First-principles data

## Ac<sub>4</sub>N<sub>2</sub>Se<sub>3</sub> (C2/m)
TM results
volume of the conventional unit cell (Z = 2): 497.9 Å³

## GaBAs<sub>2</sub> (R3m)
r2SCAN results
cell volume (hexagonal axes): 217.7 Å³
number of atoms in the cell: 12
volume per atom: 18.14 Å³

## CdBaF<sub>4</sub> (R-3m)
PBEsol results
unit cell volume (hexagonal axes): 292.5 Å³
number of atoms in the cell: 18
volume per atom: 16.25 Å³

## NaCs<sub>3</sub>Te (Pm-3m)
r2SCAN results
cell volume V: 413.9 Å³
number of formula units Z: 1

## AuZr<sub>2</sub>Hf (P4/mmm)
PET-OMat-S (machine-learned potential) results
unit cell volume: 85.41 Å³
number of formula units Z: 1

## VNb<sub>2</sub>N<sub>3</sub> (P-62m)
r2SCAN results
volume of the unit cell: 65.28 Å³
number of formula units Z: 1

## Mn3Ir3Sn2 (P4mm)
PBEsol results
unit cell volume: 118.2 Å³
number of formula units Z: 1
volume per atom: 14.78 Å³

## WSi (P4/nmm)
r2SCAN-L results
cell volume V: 56.50 Å³
number of atoms in the cell: 4
volume per atom: 14.13 Å³

## barium digermanide (P6/mmm)
r2SCAN results
unit cell volume: 85.02 Å³
number of atoms in the cell: 3

## LiBaSb (P63/mmc)
r2SCAN+rVV10 results
volume of the conventional unit cell: 190.2 Å³
number of formula units Z: 2

## NbCa<sub>3</sub>O<sub>4</sub> (P2/c)
SevenNet-l3i5 (machine-learned potential) results
unit cell volume: 210.3 Å³
number of formula units Z: 2
volume per atom: 13.14 Å³

## SnZn2O3 (Immm)
PBEsol results
unit cell volume: 142.5 Å³
number of formula units Z: 2
volume per atom: 11.88 Å³